Simulation summary

| crystal | symmetry | system | theory | remark | result | lab value |
|---|---|---|---|---|---|---|
| La-Cu-Zn-Sn compound La₂Cu₃ZnSn₄ | No. 115 | under biaxial strain of +1.5% in the (001) plane, other dimensions fixed | mBEEF | - | electronic DOS in a window of about ±0.2 eV centered on the Fermi energy 0.290 states/eV per atom | - |
| CaCO3·6H2O | C2/c | - | r2SCAN+rVV10 | - | shear modulus μ 16.8 GPa; tensile modulus 44.2 GPa; Poisson's ratio (μ) 0.31; density ρ 1.93 g/cm^3; incompressibility K 37.8 GPa; Ranganathan–Ostoja-Starzewski anisotropy index 1.6 | density = 1.8 g/cm³ (ikaite) |
| Cs₃F₂Cl | No. 164 | - | SevenNet-l3i5 (machine-learned potential) | - | compression modulus 14 GPa | - |
| La₆Ag₂ON | No. 14 | - | r2SCAN+rVV10 | - | plasma frequency 1.95 eV; root mean square (RMS) electron velocity on the Fermi surface 2.34 ×10⁵ m/s; figure of merit ρ0λ 33.2 ×10⁻¹⁶ Ω m²; plasma frequency along the direction where it is lowest 1.89 eV; largest principal plasma frequency 1.99 eV; ρλ along the most favorable axis 31.7 ×10⁻¹⁶ Ω m² | - |
| lanthanum nickel aluminum oxide La₃NiAl₂O₉ | No. 150 | - | r2SCAN+U | - | compression modulus 190 GPa | - |
| Ti-Zn-In compound Ti₅ZnIn₄ | No. 123 | - | DFT-r2SCAN | - | compression modulus 101 GPa | - |
| barium silver phosphide Ba₈Ag₂P | No. 12 | - | DFT-r2SCAN | - | minimum barium–phosphorus bond distance d_min 3.15 Å; minimum barium–silver bond distance d_min 3.42 Å | - |
| yttrium cobalt gallium carbide Y₂CoGaC | No. 123 | - | DFT-r2SCAN | - | average on-site plus induced spin moment μs per Co 1.49 Bohr magnetons | - |
| CaAgSeBr | No. 166 | - | r2SCAN+rVV10 | - | density of states effective mass for electrons 0.38 m₀; conduction band effective density of states Nc at 300 K 5.8e+18 per cm³; energy separation between the two lowest conduction bands 1.06 eV; effective mass of a hole (m*h) 2.3 m₀; density of states effective mass of holes 4.4 m₀; valence-band effective DOS at 300 K 2.3e+20 per cm³ | - |
| SrNi(SeO₄)₂ | No. 148 | - | r2SCAN+U | - | valence-band effective DOS at 300 K 4.1e+20 per cm³; valence-band separation Ev1 − Ev2 within the VBM spin channel 0.00 eV; splitting between the highest spin-up and highest spin-down valence states 0.21 eV | - |
| cesium mercury fluoride Cs₂Hg₂F₇ | No. 2 | - | DFT-r2SCAN | - | number of electrons in occupied 5p states per Cs atom 6.0; band center ε_5p − E_VBM of occupied Cs states -5.61 eV; number of electrons in occupied 5d states per Hg atom 9.7; band center ε_5d − E_VBM of occupied Hg states -4.74 eV; number of electrons in occupied 2p states per F atom 5.7; band center ε_2p − E_VBM of occupied F states -2.44 eV | - |
| columbite TiO₂ | - | N replacing O, growth conditions giving the lowest defect formation energy | r2SCAN with HSE06 band edges | further charges may be stable | E_form (EF at midgap) 2.07 eV | - |